Simulation summary

Q: What does r2SCAN+U give for AgCu₃F₉ (space group P2₁, no. 4)?
A: The largest sphere-integrated spin magnetisation is 1.18 μB and the energy of the lowest competing magnetic order relative to the lowest altermagnetic order is -4.4 meV per magnetic atom.

Task: estimate the r2SCAN result for BaRh₆Bi₄ (space group P6̄m2, no. 187).
Answer: ⟨V_Bader⟩(Ba) 24.0 Å³, ⟨V_Bader⟩(Rh) 19.2 Å³ and ⟨V_Bader⟩(Bi) 21.3 Å³

Task: estimate the r2SCAN result for Hf6Ru5Rh (space group Immm).
Answer: mean imaginary part of the interband dielectric function from 800 to 2500 nm 30

Task: estimate the r2SCAN result for the (110) surface of Ba5Ga2Bi5 (space group C2/m) (13.4 Å film).
Answer: electron work function 3.03 eV

Task: estimate the r2SCAN with HSE06 band edges result for F(O) in monoclinic aluminum niobate (Wyckoff 4i, at 0.37 0 0.81 in direct coordinates) (remark: further charges may be stable).
Answer: photoluminescence linewidth at 300 K for recombination of a valence-band hole with the defect in charge state 0 0.70 eV

Q: What does r2SCAN+rVV10 give for the (100) face of ordered In₀.₂Al₀.₈As (space group P2₁, no. 4)?
A: The surface energy per unit area is 0.84 J/m2.

Task: estimate the r2SCAN result for TaCoAu₂ (space group P4mm, no. 99).
Answer: atomic volume 16.0 Å3/atom

Q: What does r2SCAN with HSE06 band edges give for Sn(Sb) in BaSbO(BO₃) (space group Pnma, no. 62) (remark: further charges may be stable)?
A: The zero-phonon line (ZPL) for electron capture at q = 0 is 3.24 eV, the relaxation energy E_rel (electron capture, initial charge 0) is 1.34 eV, the mean phonon energy ħω for electron capture at q = 0 is 51 meV, the HR factor S, lower limit (e⁻ capture, charge state 0) is 26.2, the classical NMP barrier (e⁻ capture, initial charge state 0) is 0.67 eV and the free-to-bound emission peak (radiative electron capture, initial q = 0) is 1.90 eV.

Task: estimate the r2SCAN result for AgPtF6 (space group P-1) (at 300 K).
Answer: cubic anharmonic force as a percentage of the harmonic force at classical thermal displacements 18, percentage share of four-phonon interactions in the scattering of heat-conducting phonons 17 and coherence contribution to lattice thermal conductivity in percent 15

Q: What does r2SCAN+rVV10 give for Zn₃WN₄ (space group Pmn2₁, no. 31)?
A: The enthalpy of formation is -0.45 eV/atom.

Q: What does r2SCAN give for B7AsP6 (space group P3m1)?
A: The B0 is 165 GPa.

Q: What does r2SCAN+rVV10 with HSE06 band edges give for Pd(001) on a LiNbO₃(112̄0) (lithium niobate type) substrate?
A: The ΦBn is 1.41 eV.

Task: estimate the r2SCAN+rVV10 result for C₁₇H₁₁IN₆ (space group Cc, no. 9).
Answer: 2p orbital population per C atom (occupied states) 2.6, occupied C 2p band center relative to the valence band maximum -5.93 eV, 1s orbital population per H atom (occupied states) 0.7, occupied H 1s band center relative to the valence band maximum -6.40 eV, 2p orbital population per N atom (occupied states) 3.3 and occupied N 2p band center relative to the valence band maximum -4.69 eV

Task: estimate the HSE06 result for MgGeBr₄ (space group P2/m, no. 10).
Answer: calculated minimum vertical gap between the valence and conduction bands 3.81 eV

Task: estimate the r2SCAN+rVV10 result for a PtSeS/ZrS₂ van der Waals heterostructure.
Answer: interlayer adhesion energy 14.4 meV Å⁻², van der Waals gap 3.25 Å and interfacial dipole step ΔV -0.0222 eV

Q: What does PBEsol give for In₃Ga₄P₆As (space group Cm, no. 8) (ε_biax = -0.75% in the (100) plane)?
A: The atomic volume is 22.4 Å3/atom.

Task: estimate the r2SCAN result for ZrIrGa₂ (space group Cmcm, no. 63).
Answer: B0 161 GPa

Q: What does r2SCAN give for RaCoIO₆ (space group P312, no. 149)?
A: The atomic volume is 14.9 Å3/atom.

Q: What does r2SCAN+U give for TiSnNbO₆ (space group P3̄1c, no. 163)?
A: The Ti-projected ⟨ωph⟩ is 280 cm^-1, the Sn-projected ⟨ωph⟩ is 171 cm^-1, the Nb-projected ⟨ωph⟩ is 223 cm^-1 and the O-projected ⟨ωph⟩ is 419 cm^-1.

Task: estimate the HSE06 result for Pb₄CdSTe₄ (space group R3̄m, no. 166) (uniaxial strain ∥ [11̄00]: +3%).
Answer: lowest zone-centre optic mode frequency (negative when imaginary) -29.66 cm^-1

Task: estimate the LDA result for NiCuTe (space group F4̄3m, no. 216) (at p = 10 GPa).
Answer: atomic volume 14.7 Å3/atom

Q: What does r2SCAN give for Ti₆PtGa (space group Pm3̄, no. 200)?
A: The unscreened Drude plasma energy is 2.89 eV, the energy of the lowest plasmon mode is 16.25 eV, the quasi-static Q_LSPR (−ε1/ε2) at 633 nm is 0.74, the fraction of incident sunlight absorbed by an opaque specimen is 36 %, the T_lum (film thickness 10 nm) is 26 % and the mean imaginary part of the interband dielectric function from 800 to 2500 nm is 52.

Task: estimate the r2SCAN result for ZrPd₂Ag (space group Pmmn, no. 59).
Answer: elastic stiffness constant C44 54.7 GPa, elastic stiffness constant C55 33.1 GPa and elastic stiffness constant C66 45.0 GPa

Task: estimate the HSE06 result for the Al(Ga)–Nᵢ pair in gallium nitride.
Answer: Eb (Al(Ga)⁰ + Nᵢ³⁺ -> (Al(Ga)–Nᵢ)³⁺, isolated defects minus complex) 0.18 eV, Eb (Al(Ga)⁰ + Nᵢ²⁺ -> (Al(Ga)–Nᵢ)²⁺, isolated defects minus complex) 0.08 eV, Eb (Al(Ga)⁰ + Nᵢ⁺ -> (Al(Ga)–Nᵢ)⁺, isolated defects minus complex) 0.08 eV, Eb (Al(Ga)⁰ + Nᵢ⁰ -> (Al(Ga)–Nᵢ)⁰, isolated defects minus complex) 0.15 eV and Eb (Al(Ga)⁰ + Nᵢ⁻ -> (Al(Ga)–Nᵢ)⁻, isolated defects minus complex) 0.33 eV

Q: What does r2SCAN+rVV10 give for a film of ScS(100) (Fm3̄m) on W(110) (Im3̄m)?
A: The work of separation is 2.34 J/m2, the shortest interatomic distance across the interface is 2.51 Å and the contact potential difference Φ(ScS) − Φ(W) is -2.28 eV.

Task: estimate the r2SCAN with HSE06 band edges result for O vacancy in La3YO6 (space group Ia-3) (in the growth that favours it most) (remark: further charges may be stable).
Answer: ΔHf (EF = E_VBM + Eg/2) -1.79 eV

Task: estimate the r2SCAN with spin–orbit coupling result for YZnAsO (space group P4/nmm, no. 129).
Answer: 900 K intrinsic carrier concentration 1.9e+16 cm⁻³

Q: What does r2SCAN+rVV10 give for CsLiPbCl₄ (space group P2₁/m, no. 11)?
A: The m*h,b is 1.7 m_0, the mh* (11° from c*) is 3.4 m_0 and the hole effective mass at 11° from the a axis is 6.0 m_0.

Q: What does r2SCAN give for Mg6VH16 (space group Fm-3m) (remark: metallic, and in good metals electrons carry most of the heat)?
A: The bulk-to-shear modulus ratio is 1.49, the longitudinal acoustic velocity is 7.97 km s⁻¹, the transverse acoustic velocity is 4.75 km s⁻¹, the Debye velocity is 5.26 km s⁻¹, the T_Debye is 756 K and the minimum lattice thermal conductivity κ_min is 2.3 W/(m K).

Q: What does r2SCAN give for Ag₆CrSiO₈ (space group I4₁/amd, no. 141)?
A: The elastic shear modulus is 24.0 GPa, the Young's modulus E is 65.7 GPa, the Poisson coefficient is 0.37, the mass per unit volume is 6.45 g/cc, the bulk modulus is 81.4 GPa and the universal elastic anisotropy index is 0.28.

Task: estimate the r2SCAN result for PuCdPN (space group R3̄m, no. 166).
Answer: enthalpy of formation -0.88 eV/atom

Task: estimate the r2SCAN result for La₂RuCu (space group Fm3̄m, no. 225).
Answer: N_5d(EF) of La in states/(eV·La atom) 0.57, N_4f(EF) of La in states/(eV·La atom) 0.090, N_4d(EF) of Ru in states/(eV·Ru atom) 0.66 and N_3d(EF) of Cu in states/(eV·Cu atom) 0.079